First-principles data

Calculations on tetragonal InGe2Sb (I-42d) with HSE06 yield a calculated energy gap of 0.00 eV.
Calculations on tetragonal ruthenium selenide RuSe (P4/nmm) with HSE06 yield a calculated energy gap of 0.00 eV.